Simulation summary

compound  space group  system  functional  carrier drift mobility (300 K) [cm²/(V s)]  weighted carrier mobility at 300 K [cm²/(V s)]  diffusivity at 300 K [cm²/s]  momentum relaxation time at 300 K [fs]  percentage of resistivity due to acoustic-phonon scattering, rounded to the nearest 5 percent  conductivity effective mass m*$_{c}$ at T = 300 K [mₑ]
alpha-GeS  -  p-type transport  PBEsol on HSE06 bands  16  20  0.41  8.8  40  0.99
ordered MgTe$_{0.75}$Se$_{0.25}$  P$\bar{4}$m2, No. 115  conduction-band electrons  PBEsol on HSE06 bands+SOC  320  34  8.3  43  5  0.24